Calculated properties

Task: estimate the DFT-r2SCAN result for Sr4Mg3Al [P4/mmm].
Answer: colour CIELAB (L*) 82, colour CIELAB (a*) -5, colour CIELAB (b*) 2 and colour CIELAB (C*) 5

Q: What does DFT-HSE06 give for TlRe6Se8Cl3 [P-1]?
A: The calculated band gap is 2.18 eV.

Q: What does DFT-r2SCAN give for BaSrMg2P2H2 [P3m1] (1 + 1 superlattice)?
A: The formation energy is -0.95 eV per atom.

Task: estimate the DFT-r2SCAN result for BaMg2ZnGe [I4mm].
Answer: nearest neighbours (Zn–Ge) 2.59 Å, nearest neighbours (Mg–Ge) 2.81 Å and nearest neighbours (Ba–Ge) 3.49 Å

Task: estimate the r2SCAN + SOC result for defect chalcopyrite CdGa2Te4 [I-4].
Answer: undoped conductivity over relaxation time (900 K) 0.0015 ×10¹⁸ per Ω m s

Q: What does r2SCAN+rVV10 give for Tl2RuCl4F2 [C2/m]?
A: The electron effective mass is 13.00 electron masses.

Task: estimate the HSE06 + SOC result for p-type carriers in IrSF [P3m1].
Answer: Seebeck coefficient at 600 K (doping 1e+18 per cm³) 622 μV/K, Seebeck coefficient at 600 K (doping 1e+19 per cm³) 424 μV/K, Seebeck coefficient at 600 K (doping 1e+20 per cm³) 232 μV/K and Seebeck coefficient at 600 K (doping 1e+21 per cm³) 87 μV/K

Q: What does DFT-HSE06 give for K2CdZnP2 [P-6m2]?
A: The volume is 26.6 Å³ per atom.

Q: What does r2SCAN+rVV10 give for Ag3ReBr7 [Cm]?
A: The electron mass (at 8° from a) is 1.4 m_e, the electron mass (along b) is 3.4 m_e and the electron mass (at 8° from the normal to the ab plane) is 5.9 m_e.

Q: What does r2SCAN+rVV10 give for RbYMnTe3 [Cmcm]?
A: The energy above hull is 0.0 meV/atom, the cohesive energy is 4.00 eV/atom, the density is 4.94 g/cm³ and the formation energy with spin-orbit coupling is -1.303 eV/atom.

Task: estimate the DFT-HSE06 result for KAlVF6 [Imma].
Answer: sizes of the largest moments within atomic spheres (V) 2.26 μB

Q: What does HSEsol give for a (100)-oriented surface of InAl5As6 [C2] (18.3-Å-thick slab)?
A: The calculated band gap is 1.58 eV.

Q: What does DFT-HSE06 give for WMnFeAl [F-43m] (-1% biaxial strain in the (001) plane) (remark: without LO-TO splitting)?
A: The highest zone-center phonon is 379 cm⁻¹.

Task: estimate the DFT-r2SCAN result for Na3TeO3F3 [R3].
Answer: formation energy -2.10 eV per atom

Q: What does DFT-r2SCAN give for Na3Cr3VSe8 [R-3m]?
A: The magnetisation is 0.36 T and the spin polarisation at Fermi level is 97 %.

Q: What does r2SCAN+rVV10 give for Ca2I3Cl [C2/m]?
A: The hole density of states mass is 2.9 m_e, the effective density of valence states at 300 K is 1.3e+20 per cm³ and the distance to the next valence band is 0.00 eV.